Simulation summary

DFT-r2SCAN predicts that Bi₂Ti₃(PO₄)₆ in R3, #146 has an electron density of states mass of 18 m_e, an effective density of conduction states at 300 K of 1.9e+21 per cm³, a distance to the next conduction band of 0.00 eV, a hole mass of 14 m_e, a hole density of states mass of 15 m_e and an effective density of valence states at 300 K of 1.5e+21 per cm³.
r2SCAN+rVV10 shifted to the HSE06 gap predicts that FrSnAs in P6₃mc, #186 has a calculated onset above band gap of 0.10 eV, an onset of direct absorption at 10 per μm of 1.90 eV, a direct absorption at 589 nm of 24 per μm and an efficiency of an ideal solar cell 0.5 μm thick by direct absorption of 12.6 %.
DFT-r2SCAN gives Ta₃AuZn₂ in P4/mmm, #123 a density of 14.86 g/cm³, a mean distance to the nearest neighbour of 2.796 Å, a lattice constant a of 2.845 Å, a lattice constant c of 12.02 Å and a mean distance from the Au site to its 12 nearest neighbours of 2.904 Å.
DFT-r2SCAN gives NdCoAl4 in Pmma a plasma energy of 2.0 eV, a root mean square Fermi speed of 0.33 ×10⁶ m/s, a states of both spins at Fermi level of 0.24 per eV per atom, an electron phonon coupling lambda of 0.26, a transport electron phonon coupling of 0.24 and a phonon energy below which half of the transport coupling lies of 19 meV.
DFT-r2SCAN gives Ca3Ir2Ge4 in C2/m an interband ε2 (0.5 eV) of 29, an interband ε2 (0.75 eV) of 26, an interband ε2 (1 eV) of 25, an interband ε2 (1.25 eV) of 24, an interband ε2 (1.5 eV) of 20 and an interband ε2 (2 eV) of 14.
HSE06@PBE predicts that KNaTa2O6 in Amm2 (+3% biaxial strain in the (100) plane) has a calculated smallest direct gap of 4.795 eV.
SevenNet-l3i5+D3(BJ) (machine-learned potential) predicts that RbNaPtC6N6 in P312 has a formation energy of 0.0 eV/atom.
DFT-r2SCAN gives YMn₂Sn₂ in I4/mmm, #139 (at the lattice parameters of YMn₂Ge₂) a net magnetic moment of 1.4 μB/atom.
DFT-HSE06 predicts that KLiSnS₂ in C2/m, #12 (remark: without LO-TO splitting) has a highest zone-center phonon frequency of 451 cm-1.
r2SCAN+rVV10 predicts that Rb3Ca2MgCl9 in P-3m1 has a volume of 28 Å³/atom.
DFT-r2SCAN predicts that ZrSn2 in I41/amd (on the lattice of ZrIn2) has a mean distance to the nearest neighbour of 2.975 Å and a mean distance from the Sn site to its 12 nearest neighbours of 3.155 Å.
DFT-r2SCAN gives Y₂PtGa₃ in Cm, #8 a states at the Fermi level per eV per atom of its element (Y 4d) of 0.55, a states at the Fermi level per eV per atom of its element (Pt 5d) of 0.18, a states at the Fermi level per eV per atom of its element (Ga 4s) of 0.028 and a states at the Fermi level per eV per atom of its element (Ga 4p) of 0.27.